| Crystal | Space group | Theory | Result |
|---|---|---|---|
| Ba3TeO6 | P-1 | r2SCAN | unit cell volume 836.5 Å³; number of atoms in the cell 50 |
| trigonal MgZnBe4N4 | P-3m1, no. 164 | r2SCAN | conventional cell volume 76.20 Å³; number of formula units Z 1 |
| cubic BaTiO3 | Pm-3m, no. 221 | PBE+D3 | conventional cell volume 63.65 Å³; number of atoms in the cell 5 |
| orthorhombic K2NaScO3 | Cmme, no. 67 | r2SCAN | unit cell volume 498.4 Å³; number of formula units Z 4 |
| baddeleyite-type TaNO | - | MACE-MPA-0 (machine-learned potential) | cell volume (12 atoms) 130.4 Å³ |
| stannite-type Ag2ZnSnS4 | - | BEEF-vdW | cell volume (16 atoms) 386.4 Å³ |
| rhombohedral CaIn2CdCl6 | R3, no. 146 | r2SCAN | unit cell volume (hexagonal axes, 30 atoms) 865.0 Å³ |
| trigonal MgHgTe2 | P3m1, no. 156 | SG4 | volume of the unit cell 135.7 Å³; number of atoms in the cell 4 |
| orthorhombic NaAuS2 | Cmcm, no. 63 | HSE06 | cell volume V (16 atoms) 417.6 Å³ |
| tetragonal Co8Ga | I4/mmm, no. 139 | r2SCAN | cell volume V 199.8 Å³; number of atoms in the cell 18 |
| tetragonal Cs2CuAuI6 | I4/mmm, no. 139 | r2SCAN+rVV10 | unit cell volume (20 atoms) 785.4 Å³ |
| chalcopyrite CuGaSe2 | I-42d | SevenNet-0+D3(BJ) (machine-learned potential) | volume of the conventional unit cell (Z = 4) 346.9 Å³ |
| orthorhombic TiTaMo6 | Amm2, no. 38 | HSE06 | cell volume V 250.6 Å³; number of formula units Z 2 |
| CuRh3 | I4/mmm | PBEsol | volume of the conventional unit cell (8 atoms) 104.3 Å³; volume per atom 13.04 Å³ |
| NaGaGeO4 | I-4 | PBEsol | cell volume 201.2 Å³; number of formula units Z 2 |
| ZrSiO4 | P-4m2 | MACE-MPA-0 (machine-learned potential) | volume of the conventional unit cell 63.75 Å³; number of atoms in the cell 6 |
| Ni2CoSn | F-43m | SevenNet-0 (machine-learned potential) | unit-cell volume 208.4 Å³; number of atoms in the cell 16 |
| tetragonal AlHfZn | I4mm, no. 107 | HSE06 | unit cell volume 104.4 Å³; number of atoms in the cell 6; volume per atom 17.41 Å³ |
| Hf2Ta2C3 | C2/m | PBEsol | unit cell volume 182.6 Å³; number of atoms in the cell 14; volume per atom 13.04 Å³ |
| orthorhombic Sn4S3Se | Amm2, no. 38 | rev-vdW-DF2 | unit-cell volume 397.4 Å³; number of atoms in the cell 16 |
| rhombohedral Mg5Se3 | R-3m, no. 166 | r2SCAN+rVV10 | volume of the unit cell (hexagonal axes, Z = 3) 538.8 Å³; volume per atom 22.45 Å³ |
| Ca8Mg2Rh | C2/m | r2SCAN | unit cell volume 745.1 Å³; number of formula units Z 2; volume per atom 33.87 Å³ |
| tetragonal Ba2Cu3NiP8 | P-4m2, no. 115 | SOGGA | unit-cell volume 249.8 Å³; number of atoms in the cell 14 |
| tetragonal CuZr2Sb3 | P-4m2, no. 115 | r2SCAN+SOC | unit cell volume (6 atoms) 133.1 Å³; volume per atom 22.18 Å³ |
| tetragonal CsZnTlF4 | I4mm, no. 107 | optB88-vdW | unit-cell volume (14 atoms) 255.6 Å³ |
| monoclinic Lu4N2O3 | C2/m, no. 12 | PBEsol | volume of the unit cell (Z = 2) 257.0 Å³ |
| orthorhombic IrSbSe | Pca2_1, no. 29 | r2SCAN | unit cell volume (12 atoms) 241.7 Å³ |
| tetragonal Au4ZrS4 | I-42m, no. 121 | OFR2 | cell volume V (18 atoms) 400.0 Å³ |
| tetragonal ZrBi2 | I4/mmm, no. 139 | r2SCAN+rVV10 | unit-cell volume 153.6 Å³; number of atoms in the cell 6 |
| Al | - | PBEsol | conventional cell volume (4 atoms) 64.59 Å³ |
| YMn2PO | Cmcm | r2SCAN+rVV10 | unit cell volume 302.2 Å³; number of atoms in the cell 20; volume per atom 15.11 Å³ |
| pyrite-type GeO2 | - | WC | volume of the unit cell (12 atoms) 106.7 Å³ |